Simulation summary

We ran DFT (r2SCAN) on Y₃Ni₂Ge₃ in No. 63 (remark: metallic, and in good metals electrons carry most of the heat) and found that its Wiedemann–Franz estimate of κ_e at T = 300 K is 16 W m-1 K-1, its B/G is 1.53, its speed of longitudinal sound waves is 5.38 km s⁻¹, its transverse elastic wave velocity v_t is 3.18 km s⁻¹, its average sound velocity is 3.52 km s⁻¹, its Debye temperature is 393 K and its minimum lattice contribution to the thermal conductivity is 0.92 W m-1 K-1.

We ran AMSET without the carriers' screening of phonons (r2SCAN's bands fitted to HSE06's, with spin-orbit coupling) on chalcopyrite MgSnSb₂ (temperature: 600, bands: hse06, carriers: electrons, doping: 19) and found that its polar optical phonon (POP) fraction of intrinsic electron scattering at 600 K is 84 %, its Fröhlich scattering rate for electrons in the pristine material at 600 K is 18.1 per ps and its S (AMSET, n_e = 10¹⁹ cm⁻³, T = 600 K) is -245 μV/K.

When recoil-free γ-ray resonance absorption by europium-151 in Eu₂F₅ in No. 15 is calculated with DFT (r2SCAN), the isomer shift (IS) at the Eu site relative to EuF₃ is -6.9 mm/s.

When La2CuSn3 in Fmmm is calculated with DFT (r2SCAN), the CIE L* is 75, the CIELAB a* (+ red, − green) is 1, the yellowness (b*) is 1 and the C*_ab is 2.

We ran DFT (r2SCAN) on U₂Mn₂C₃ in No. 12 and found that its energy width ΔE of the hyperbolic window is 0.00 eV and its average interband ε₂ between 800 and 2500 nm is 50.

We ran r2SCAN+U on NiZrTeO₆ in No. 163 (600 K) and found that its 50% thermal conductivity accumulation frequency at 100 nm grain size is 79 cm-1 and its 90% thermal conductivity accumulation frequency at 100 nm grain size is 331 cm-1.

When conduction electrons in rhenium ditelluride in No. 2 is calculated with HSE06 + SOC, the 900 K Seebeck coefficient when doped to 1e+18 carriers per cubic centimeter is 87 μV/K, the 900 K Seebeck coefficient when doped to 1e+19 carriers per cubic centimeter is -426 μV/K, the 900 K Seebeck coefficient when doped to 1e+20 carriers per cubic centimeter is -330 μV/K and the 900 K Seebeck coefficient when doped to 1e+21 carriers per cubic centimeter is -142 μV/K.

When Ba₃AlN₃ in No. 176 is calculated with DFT (r2SCAN), the d_NN(Al–N) is 1.84 Å and the d_NN(Ba–N) is 2.67 Å.

When Ti₂In₂N in No. 166 is calculated with r2SCAN+DMFT at 600 K with a fixed double counting, paramagnetic, the DMFT bandgap E_g in the PM phase is 0.0 eV, the DMFT mass enhancement is 1.17, the γ_DMFT per f.u. is 7.6 mJ/(mol K²), the instantaneous on-site magnetic moment m_inst (DMFT) is 1.544 μB and the long-time local moment from DMFT is 0.11 μB.

When CsReOF₆ in No. 14 is calculated with DFT (r2SCAN), the 5p-projected electron count per Cs site in the occupied bands is 6.0, the centre of gravity of the occupied Cs 5p states with respect to the top of the valence band is -4.04 eV, the 5d-projected electron count per Re site in the occupied bands is 3.5, the centre of gravity of the occupied Re 5d states with respect to the top of the valence band is -5.00 eV, the 2p-projected electron count per O site in the occupied bands is 4.4 and the centre of gravity of the occupied O 2p states with respect to the top of the valence band is -2.32 eV.

When La2Au3Ga in Pmm2 (on the lattice of Sr2Au3Ga) is calculated with r2SCAN+rVV10, the theoretical bandgap energy is 0.00 eV.

When GaAl3N4 in P3m1 (at 10 GPa) is calculated with DFT (r2SCAN), the volume change is -4.308 %.

When K(H3PO4)(H2PO4) in P21/c is calculated with r2SCAN shifted to the HSE06 gap, the refractive index extrapolated to infinite wavelength is 1.49, the ε_inf is 2.22, the real refractive index (589 nm) is 1.50, the optical anisotropy Δn in the long-wavelength limit is 0.035, the Δn at 589 nm is 0.036 and the V-number is 89.

We ran PET-MAD-S 1.6 (machine-learned potential) on 4H-zinc(II) sulfide (-3% [1-100] uniaxial strain) and found that its elastic strain energy is 5.120 meV per atom and its uniaxial tensile stress (negative in compression) is -2.752 GPa.

We ran r2SCAN+rVV10 with HSE06 band edges on a N_Se center in Cd₄BeSe₅ in No. 82 (Wyckoff position 8g (0.09, 0.82, 0.78), chemical potential limit giving the lowest defect formation energy) (remark: further charges may be stable) and found that its defect formation energy at the valence band maximum (q = +1) is 3.79 eV and its defect formation energy at the valence band maximum (q = -1) is 4.06 eV.

When tantalum(V) oxide in No. 59 (+3% [010] uniaxial strain) is calculated with GAM, the elastic strain energy is 7.004 meV per atom and the uniaxial tensile stress (negative in compression) is 5.217 GPa.

We ran rMS-RPBEl on Cu3Au-type TiPt₃ (+1% [001] uniaxial strain) (remark: doubtful) and found that its average DOS within approximately ±0.2 eV of the Fermi level is 0.360 states/eV per atom.

We ran r2SCAN + SOC on Sr₄GeAs₄ in No. 218 and found that its spin-splitting energy ΔE (VB) is 0.00 meV and its spin splitting Δ_CB is 0.00 meV.

We ran HSE06 + SOC on Zn0.875Cd0.125Se0.1875Te0.8125/InAs on InAs(110) (remark: this method failed a lab check: barrier for electrons) and found that its conduction band offset ΔE_c (positive if lower in Zn₀.₈₇₅Cd₀.₁₂₅Se₀.₁₈₇₅Te₀.₈₁₂₅) is -1.193 eV.

We ran DFT (r2SCAN) on Ag3Ga2Al2 in C2/m and found that its electric field gradient V_zz at Ga is 5.31 ×10²¹ V/m², its EFG asymmetry parameter η at the Ga site is 0.85, its magnitude of the Ga quadrupole coupling constant is 22.0 MHz, its Ga NQR frequency ν_NQR (highest line) is 12.2 MHz, its electric field gradient V_zz at Al is 1.88 ×10²¹ V/m² and its EFG asymmetry parameter η at the Al site is 0.41.

We ran r2SCAN+rVV10 on Cs₂TlIn₃I₆ in No. 12 and found that its centre of gravity of the occupied In 5s states with respect to the top of the valence band is -2.81 eV, its 5p-projected electron count per In site in the occupied bands is 1.0, its 5p-projected electron count per I site in the occupied bands is 5.4 and its centre of gravity of the occupied I 5p states with respect to the top of the valence band is -1.84 eV.

When TaCoSi in No. 62 is calculated with r2SCAN + SOC (remark: The undoped crystal's own electrons and holes change the coefficient by 10 μV/K or more up to 10²¹ per cm³ at 300 K, up to 10²¹ at 600 K and up to 10²¹ at 900 K, and the second set's often at heavier doping and lower temperature too. Those values, of which some even have their sign reversed, hang on the overlap, and on giving electrons and holes the same relaxation time. HSE06 gives these bands no gap), the intrinsic Seebeck coefficient along the a axis at 300 K is 26 μV/K, the intrinsic Seebeck coefficient along the a axis at 600 K is 12 μV/K, the intrinsic Seebeck coefficient along the a axis at 900 K is -11 μV/K, the intrinsic b-axis thermopower at 300 K is 3 μV/K, the intrinsic b-axis thermopower at 600 K is -8 μV/K and the intrinsic b-axis thermopower at 900 K is -9 μV/K.

We ran r2SCAN+rVV10 with HSE06 band edges on Cu(111) on Y2Si2O7(111) (thortveitite structure) and found that its barrier height Φ_Bn is 2.68 eV.

When interstitial Mo in 2H-MoSe2 in P63/mmc (in the growth that favours it most) is calculated with r2SCAN+rVV10 with HSE06 band edges (remark: further charges may be stable; The perfect crystal gains by a distortion that a defect or a carrier set off in another calculation, so it is probably unstable at 0 K, and these numbers are for the undistorted form), the defect formation energy at mid-gap is 2.76 eV.